Calculations on the point defect V_O in Na₂Ba₂UO₂S₄ (space group P1̄) with r2SCAN with HSE06 band edges (remark: further charges may be stable) yield a transition level above valence band (+2/+1) of 0.46 eV, a transition level below conduction band (+2/+1) of 2.09 eV, a transition level above valence band (+1/0) of 1.48 eV and a transition level below conduction band (+1/0) of 1.08 eV. With DFT-r2SCAN, we obtain for LaRuIn (space group C2/m) a field gradient Vzz (La) of 23.9 ×10²¹ V/m², a field gradient's asymmetry (La) of 0.06, a quadrupole coupling size (La) of 119 MHz, a highest NQR line (La) of 25.5 MHz, a field gradient Vzz (Ru) of 16.6 ×10²¹ V/m² and a field gradient's asymmetry (Ru) of 0.69. Calculations on Ba8Zr3Sb4O24 (space group I4/mmm) (at 600 K) with DFT-r2SCAN yield a cubic forces at classical thermal displacements percent of harmonic of 21, a four phonon percent of heat carrying phonons scattering of 12 and a tunnelling percent of conductivity of 32. With DFT-HSE06, we obtain for ZrTa₂W₃ (space group P2/m) (in the unit cell of TiTa₂W₃) a computed band gap of 0.0 eV. With rVV10, we obtain for PbBr2 (space group P3m1) a lowest optical phonon at the zone centre (negative if imaginary) of 17.71 cm⁻¹. Calculations on the point defect Ag_Rh (next to 4 Ni and 8 Rh) in Rh₃Ni₂ (space group I4/mmm) (substitution level 1/15) with DFT-HSE06 yield a density of states within about 0.4 eV of the Fermi level of 0.900 states/eV per atom. Calculations on NbNi₈ (space group I4/mmm) with DFT-r2SCAN yield a width of hyperbolic range of 0.00 eV and a mean interband ε2 from 800 to 2500 nm of 52. Calculations on Sc₃Rh₅B₂(210) surface (space group P4/mbm) (terminated by Rh₂B₂ over Rh) with DFT-r2SCAN yield a work function of 4.5 eV. With DFT-r2SCAN, we obtain for Y3NbPd12 (space group P4/mmm) a states at the Fermi level of 0.18 per eV per atom. With MACE-MPA-0 (machine-learned potential), we obtain for Ta2Si (space group P-3m1) (-3% biaxial strain in the (10-10) plane) a lowest optical phonon at the zone centre (negative if imaginary) of 102.5 cm⁻¹. With DFT-r2SCAN, we obtain for CaLa₅In₃ (space group P6̄2m) a mean Bader basin volume (Ca) of 17.9 Å³, a mean Bader basin volume (La) of 29.0 Å³ and a mean Bader basin volume (In) of 44.6 Å³. Calculations on WNiRhPt (space group I4̄m2) with DFT-r2SCAN yield a states at the Fermi level per eV per atom of its element (W 5d) of 0.65, a states at the Fermi level per eV per atom of its element (Ni 3d) of 0.64, a states at the Fermi level per eV per atom of its element (Rh 4d) of 0.43 and a states at the Fermi level per eV per atom of its element (Pt 5d) of 0.26. Calculations on Cd₂MgSSe₂ (space group P3̄m1) with DFT-r2SCAN yield a volume of 21 Å³ per atom. Calculations on the (001) surface of La2Zn2O5 (space group Pnma) (ending in 2 O over 2 O, O and Zn, from the bulk band edges) with DFT-HSE06 yield a surface ionization energy of 5.2 eV. With DFT-PBEsol, we obtain for SrGaSiH (space group P3m1) (biaxial ε∥ = +1.2%, (101̄0) plane) (remark: doubtful: two programs disagree under PBEsol) a hole mass (harmonic mean over directions) of 0.461 m_e. Calculations on BaCa₂LaRh (space group P4/mmm) with DFT-r2SCAN yield a quadrupole coupling size (Ca) of 5.08 MHz, a highest NQR line (Ca) of 1.09 MHz, a field gradient Vzz (La) of -5.37 ×10²¹ V/m², a field gradient's asymmetry (La) of 0.00, a quadrupole coupling size (La) of 26.7 MHz and a highest NQR line (La) of 5.73 MHz. With DFT-r2SCAN, we obtain for the (023) surface of karrooite (MgTi₂O₅) (terminated by O over O and O) a surface energy of 0.9 J/m². With DFT-r2SCAN, we obtain for Nb2W2Mo3 (space group C2/m) a reflectance (450 nm) of 58 %, a reflectance (550 nm) of 57 %, a reflectance (633 nm) of 60 % and a reflectance (650 nm) of 61 %. With DFT-r2SCAN, we obtain for non-crystalline In0.38Al0.23Si0.2Sn0.19O1.695 (remark: a learned potential made the glass) a static dielectric constant of 12.075. Calculations on CaAgZn₂Ga₂ (space group P3̄m1) with DFT-r2SCAN yield a states at the Fermi level of 0.32 per eV per atom. Calculations on Tl₂CdMoF₆ (space group Fm3̄m) with r2SCAN+U yield a states at the Fermi level of 0.15 per eV per atom. Calculations on the point defect V_Se in Sn₂P₂Se₆ (space group P2₁/c) (Wyck. 4e, frac. coords [0.1, 0.19, 0.94]) with DD-RSH-CAM yield a transition level above valence band (+2/0) of 0.27 eV, a transition level below conduction band (+2/0) of 1.45 eV, a transition level above valence band (0/-2) of 1.55 eV and a transition level below conduction band (0/-2) of 0.17 eV. With HSE06+SOC, we obtain for In0.625Al0.375As/GaSb on GaSb(001) an electron barrier from the first layer into the second of 0.419 eV, a hole barrier from the first layer into the second of -0.628 eV, a computed first layer's gap of 0.798 eV and a computed second layer's gap of 0.589 eV. Calculations on weberite Na₂CuInF₇ with DFT-r2SCAN yield a nearest neighbours (Cu–F) of 1.88 Å, a nearest neighbours (In–F) of 2.06 Å and a nearest neighbours (Na–F) of 2.26 Å. With r2SCAN with HSE06 band edges, we obtain for the point defect Hᵢ in Cd₄BeS₅ (space group I4̄) (at the defect's most favorable μ limit) a formation energy with Fermi level in mid gap of 1.45 eV. With r2SCAN+U, we obtain for AgV₆O₁₅ (space group Cm) a computed whole band gap of the insulating spin of 1.99 eV. Calculations on GdIrBN (space group P4/nmm) with DFT-r2SCAN yield a field gradient Vzz (N) of -0.91 ×10²¹ V/m², a field gradient's asymmetry (N) of 0.00, a quadrupole coupling size (N) of 0.452 MHz and a highest NQR line (N) of 0.339 MHz. With r2SCAN+U, we obtain for Sr₄ScV₃O₁₂ (space group I4/mmm) a shear modulus of 109 GPa, a Young's modulus of 272 GPa, a Poisson ratio of 0.24, a density of 5.19 g/cm³, a hydrostatic bulk modulus of 177 GPa and a universal anisotropy index of 0.01. With r2SCAN+rVV10, we obtain for cubic LiBr(110) on a monoclinic GdTaO₄(001) substrate a work of separation of 0.702 J/m², a shortest distance across of 1.83 Å and an interface dipole of -0.498 eV. Calculations on holes in Zr2InC MAX phase (space group P63/mmc) with r2SCAN+SOC (remark: The undoped crystal's own electrons and holes change the coefficient by 10 μV/K or more up to 10²¹ per cm³ at 300 K, up to 10²¹ at 600 K and up to 10²¹ at 900 K, and the second set's often at heavier doping and lower temperature too. Those values hang on the overlap, and on giving electrons and holes the same relaxation time. r2SCAN can close a real gap. HSE06 gives these bands no gap) yield a Seebeck coefficient at 900 K (doping 1e+18 per cm³) of 12 μV/K, a Seebeck coefficient at 900 K (doping 1e+19 per cm³) of 12 μV/K, a Seebeck coefficient at 900 K (doping 1e+20 per cm³) of 13 μV/K and a Seebeck coefficient at 900 K (doping 1e+21 per cm³) of 15 μV/K. With PBE0, we obtain for N_O–Zn_Sn in tetragonal rutile SnO₂ (remark: N_O–Zn_Sn(+5) may not be converged; N_O(+4) may not be converged; the host may rearrange around N_O(+4)) a binding energy (positive if they attract) (N_O(+4) + Zn_Sn(+1) → N_O–Zn_Sn(+5)) of 4.91 eV. Calculations on Yb₂Zn(SO₄)₂(TeO₃)₂ (space group P1̄) with DFT-HSE06 yield a computed band gap of 4.5 eV.